First-principles data

ordered Ga₀.₆Al₀.₄Sb [R3m, No. 160] by DFT-PBE → volume of the conventional unit cell (hexagonal axes, 30 atoms) 903.1 Å³
Ta4SiC2P [P-6m2] by DFT-PBEsol → conventional cell volume 107.3 Å³, number of atoms in the cell 8
Cr₅Ir₄ [I4/mmm, No. 139] by MACE-MPA-0 (machine-learned potential) → conventional cell volume 237.6 Å³, number of atoms in the cell 18
MgCd₃S₄ [P4̄3m, No. 215] by DFT-HSE06 → cell volume 198.0 Å³, number of formula units Z 1
LaGa₃Al₂ [P3̄m1, No. 164] by WC → conventional cell volume 119.0 Å³, number of atoms in the cell 6
beryllium sulfide [P4/nmm, No. 129] by PET-OMAD-S+D3(BJ) (machine-learned potential) → conventional cell volume (4 atoms) 58.46 Å³
LaBiO2I2 [P4mm] by SevenNet-l3i5+D3(BJ) (machine-learned potential) → unit cell volume 154.3 Å³, number of formula units Z 1
IrPd₅ [P6̄m2, No. 187] by DFT-r2SCAN → volume of the conventional unit cell 88.99 Å³, number of formula units Z 1
Rb₃K₂CuAs₂ [R3̄m, No. 166] by HISS → cell volume (hexagonal axes) 793.6 Å³, number of atoms in the cell 24
Ga₃N₂As [I4̄m2, No. 119] by SG4 → conventional cell volume (Z = 2) 173.7 Å³, volume per atom 14.47 Å³
SiAl₂ [P3̄m1, No. 164] by DFT-PBEsol → unit cell volume (Z = 1) 46.03 Å³
Mg₄Au₃Sb [I4/mmm, No. 139] by BEEF-vdW → volume of the unit cell 320.1 Å³, number of formula units Z 2, volume per atom 20.00 Å³